Within HSE06 with spin–orbit coupling, holes in Rb3TlO3 (P21/c) (remark: The holes are so heavy that they may hop rather than move in bands, which the calculation assumes) is found to have a Seebeck coefficient S at T = 300 K and doping concentration 1e+18 cm⁻³ of 751 μV/K, a Seebeck coefficient S at T = 300 K and doping concentration 1e+19 cm⁻³ of 552 μV/K, a Seebeck coefficient S at T = 300 K and doping concentration 1e+20 cm⁻³ of 353 μV/K and a Seebeck coefficient S at T = 300 K and doping concentration 1e+21 cm⁻³ of 148 μV/K.
P-type carriers in BaCa₂P₂ (#164) was studied in r2SCAN with spin–orbit coupling, where its Seebeck coefficient S at T = 300 K and doping concentration 1e+18 cm⁻³ equals 751 μV/K, its Seebeck coefficient S at T = 300 K and doping concentration 1e+19 cm⁻³ equals 552 μV/K, its Seebeck coefficient S at T = 300 K and doping concentration 1e+20 cm⁻³ equals 355 μV/K and its Seebeck coefficient S at T = 300 K and doping concentration 1e+21 cm⁻³ equals 167 μV/K.
Within HSE06 with spin–orbit coupling, n-type conduction in NaBrO₃ (#198) is found to have a Seebeck coefficient S at T = 300 K and doping concentration 1e+18 cm⁻³ of -758 μV/K, a Seebeck coefficient S at T = 300 K and doping concentration 1e+19 cm⁻³ of -560 μV/K, a Seebeck coefficient S at T = 300 K and doping concentration 1e+20 cm⁻³ of -361 μV/K and a Seebeck coefficient S at T = 300 K and doping concentration 1e+21 cm⁻³ of -163 μV/K.
Holes in Pt5InAs (P4/mmm) was studied in HSE06 with spin–orbit coupling, where its Seebeck coefficient S at T = 300 K and doping concentration 1e+18 cm⁻³ equals -2 μV/K, its Seebeck coefficient S at T = 300 K and doping concentration 1e+19 cm⁻³ equals -2 μV/K, its Seebeck coefficient S at T = 300 K and doping concentration 1e+20 cm⁻³ equals -2 μV/K and its Seebeck coefficient S at T = 300 K and doping concentration 1e+21 cm⁻³ equals 3 μV/K.